Calculated properties

formula, symmetry, theory, remark, result
Al5P3N2, R3m, PET-MAD-S 1.6 (machine-learned potential), -, "unit cell volume (hexagonal axes, Z = 3) 482.0 Å³"
Co3Ge, I4/mmm, DFT-LDA, doubtful, unit cell volume (Z = 2) 83.75 Å³